DFT results

Li$_{2}$V$_{3}$SbO$_{8}$ [R$\bar{3}$m, #166]
functional: PBE+U
unit cell volume (hexagonal axes, Z = 3): 478.4 Å³

In$_{5}$N$_{2}$PAs$_{2}$ [Cm, #8]
functional: LDA
conventional cell volume: 426.5 Å³
number of formula units Z: 2
volume per atom: 21.32 Å³

beta-zinc molybdate
functional: MACE-MPA-0 (machine-learned potential)
volume of the conventional unit cell (12 atoms): 138.2 Å³
volume per atom: 11.51 Å³

zinc tungstate [P2/c, #13]
functional: PET-MAD-S 1.6+D3(BJ) (machine-learned potential)
volume of the conventional unit cell: 129.8 Å³
number of atoms in the cell: 12